First-principles data

crystal; symmetry; system; theory; remark; result
GaN (10-10)–Pd2As interface; -; -; r2SCAN with HSE06 band edges; this method failed its lab check; "n-type Schottky barrier 1.56 eV; p-type Schottky barrier 1.60 eV"
Y2CI2; P-3m1; -; r2SCAN + SOC; -; "energy separation of the spin-split valence bands 0.00 meV; valence-band spin-splitting coefficient α 0.00 eV Å; spin splitting of the conduction band 0.00 meV; spin-splitting coefficient αCB 0.00 eV Å"
BaMgAu2; R-3m; -; r²SCAN; -; product of resistivity and electron mean free path along the least favourable axis 23.7 ×10⁻¹⁶ Ω m²
(110)-oriented Fe8Co2Ga surface; C2/m; -; r²SCAN; -; surface energy 2.49 J/m2
C15 ZrCo2; Fd-3m; -; r²SCAN; -; "Curie transition temperature 479 K; MFA critical temperature Tc 818 K; Curie–Weiss temperature 818 K; energy span of the magnon dispersion 608 meV"
TlTiSn2Cl8; P-1; -; r2SCAN+U+rVV10; -; "E above hull 33 meV atom⁻¹; density 4.04 g/cc; SOC-corrected formation energy -1.359 eV per atom"
SrGaAlS4; Fddd; -; r²SCAN; -; computed VBM–CBM gap 3.52 eV
Li2Fe(SO4)2; P21/c; -; r2SCAN+U; -; "rms displacement of S along the a axis at 298 K 0.082 Å; rms displacement of S along the b axis at 298 K 0.081 Å; rms vibrational amplitude of sulfur in the c direction at 298 K 0.088 Å; rms displacement of O along the a axis at 298 K 0.114 Å; rms displacement of O along the b axis at 298 K 0.105 Å; rms vibrational amplitude of oxygen in the c direction at 298 K 0.114 Å"
SrZnF4; P21/c; -; r2SCAN + SOC; -; "energy separation of the spin-split valence bands 0.00 meV; valence-band spin-splitting coefficient α 0.00 eV Å; spin splitting of the conduction band 0.00 meV; spin-splitting coefficient αCB 0.00 eV Å"
cubic NaCl (100)/orthorhombic Sr2Nb2O7 (010) junction; -; -; r2SCAN+rVV10; -; "ideal work of separation 0.620 J/m2; shortest film–substrate distance 2.35 Å; interface dipole barrier 0.151 eV"
In2S2Se; I41md; -; r2SCAN+D4; doubtful: it includes the strain energy of another functional's geometry; E_f -0.73 eV per atom
Ba0.762Pb0.238TiO3; P4mm; random alloy; r²SCAN; -; E_f -3.20 eV per atom